Formula & Space group & Case & Functional & Remark & Result \\
\hline
a-Co–Fe–Nb (60 at.% Co, 29 at.% Fe and 11 at.% Nb) & - & - & DFT-r2SCAN & a learned potential made the glass; some cells are partly ordered & phonon contribution to the entropy at 300 K 3.60 k_B per atom; energy of zero-point motion 35.8 meV atom⁻¹ \\
tetragonal PdNi$_9$Cr$_2$ & No. 123 & - & DFT-r2SCAN & - & energy above hull (E$_{hull}$) 65 meV atom⁻¹; E$_{coh}$ 4.37 eV/atom; DOS at E$_F$ 1.01 per eV per atom; unrenormalized Sommerfeld coefficient γ$_0$ 28.6 mJ/(mol K²); calculated density 9.03 g/cc \\
monoclinic ScCeI$_4$ & No. 10 & - & r2SCAN+rVV10 & - & energy above hull (E$_{hull}$) 62 meV atom⁻¹; E$_{coh}$ 3.78 eV/atom; DOS at E$_F$ 0.56 per eV per atom; unrenormalized Sommerfeld coefficient γ$_0$ 7.86 mJ/(mol K²); calculated density 5.14 g/cc; DFT+SOC formation energy -1.366 eV/atom \\
TiV5 & C2/m & double counting: fixed, bands: pbesol, kelvin: 600 & PBEsol+DMFT at 600 K with a fixed double counting & - & magnetic-ion contribution to the states at the poorer edge of the DMFT gap (0 if there is no gap or a wide band sets it) 0.00 %; electronic heat capacity coefficient by DMFT 41.10 mJ/(mol K²) \\